crystal & space group & system & functional & remark & result \\
\hline
AlMn2Si2 & P-3m1 & - & DFT-PBEsol & not the ground state & softest optical mode frequency at q = 0 (negative if unstable) 127.0 cm⁻¹ \\
CrFe3 & R-3m & - & MACE-MPA-0 (machine-learned potential) & - & elastic modulus C44 72.02 GPa; VRH Poisson's ratio 0.282; longitudinal sound velocity v_l (polycrystalline) 5.922 km s⁻¹; polycrystalline transverse sound velocity 3.263 km s⁻¹; Debye temperature from elastic constants 477.4 K \\
Ag2Au15Ba2 & R-3m & - & DFT-r2SCAN & - & reflectivity for light of wavelength 450 nm 44 %; reflectivity for light of wavelength 550 nm 64 %; reflectivity for light of wavelength 633 nm 73 %; reflectivity for light of wavelength 650 nm 73 % \\
B4MnTa & P6/mmm & - & DFT-r2SCAN & - & mean interband ε″ (800–2500 nm) 24 \\
Ag5BrCl5 & C2/m & - & DFT-r2SCAN & - & orbital-resolved DOS at E_F for Ag 4d (eV⁻¹ per Ag atom) 0.36; orbital-resolved DOS at E_F for Br 4p (eV⁻¹ per Br atom) 0.50; orbital-resolved DOS at E_F for Cl 3p (eV⁻¹ per Cl atom) 0.34 \\
AgBaF6Mg & C2/m & - & r²SCAN shifted to the HSE06 gap & - & refractive index extrapolated to infinite wavelength 1.58; high-frequency dielectric constant ε_∞ 2.51; refractive index at 589 nm 1.63; optical anisotropy Δn in the long-wavelength limit 0.131; optical anisotropy Δn (589 nm) 0.189; Abbe number V_d 13 \\
S6Sn2Te & P-31m & hole transport & HSE06 with spin–orbit coupling & - & largest ratio of power factor to scattering time at room temperature 6.0 ×10¹⁰ W/(m K² s); largest ratio of power factor to scattering time at 600 K 18 ×10¹⁰ W/(m K² s); largest ratio of power factor to scattering time at 900 K 33 ×10¹⁰ W/(m K² s) \\
MnO3Zr & R3c & at 300 K & r²SCAN+U & - & frequency at which the normalised accumulated lattice thermal conductivity for 100 nm crystallites reaches 50% 95 cm⁻¹; frequency at which the normalised accumulated lattice thermal conductivity for 100 nm crystallites reaches 90% 241 cm⁻¹ \\